Calculated properties

We ran r2SCAN meta-GGA on AgCrZrS4 (space group #10) (calculated at 300 K) and found that its cubic forces at classical thermal displacements percent of harmonic is 19, its four phonon percent of heat carrying phonons scattering is 26 and its tunnelling percent of conductivity is 15.
We ran r2SCAN+rVV10 on CdS (space group #186) (calculated at 300 K) and found that its cubic forces at classical thermal displacements percent of harmonic is 24, its four phonon percent of heat carrying phonons scattering is 35 and its tunnelling percent of conductivity is 1.
When Ca9O2F14 (space group P-3) (at 300 K) is calculated with r2SCAN meta-GGA, the cubic forces at classical thermal displacements percent of harmonic is 18, the four phonon percent of heat carrying phonons scattering is 9 and the tunnelling percent of conductivity is 27.
We ran r2SCAN meta-GGA on ordered BeSn0.5Ge0.5P2 (space group #82) (calculated at 300 K) and found that its cubic forces at classical thermal displacements percent of harmonic is 15, its four phonon percent of heat carrying phonons scattering is 5 and its tunnelling percent of conductivity is 0.00.
We ran r2SCAN meta-GGA on NiAl2S4 (space group #91) (calculated at 300 K) and found that its cubic forces at classical thermal displacements percent of harmonic is 17, its four phonon percent of heat carrying phonons scattering is 3 and its tunnelling percent of conductivity is 4.
We ran r2SCAN+rVV10 on YAuSe2 (space group #31) (calculated at 300 K) and found that its cubic forces at classical thermal displacements percent of harmonic is 24, its four phonon percent of heat carrying phonons scattering is 18 and its tunnelling percent of conductivity is 18.
When brownmillerite Ca2Fe2O5 (calculated at 300 K) is calculated with r2SCAN+U, the cubic forces at classical thermal displacements percent of harmonic is 17, the four phonon percent of heat carrying phonons scattering is 7 and the tunnelling percent of conductivity is 22.
We ran r2SCAN meta-GGA on Si3C (space group #115) (calculated at 600 K) and found that its cubic forces at classical thermal displacements percent of harmonic is 19, its four phonon percent of heat carrying phonons scattering is 9 and its tunnelling percent of conductivity is 0.00.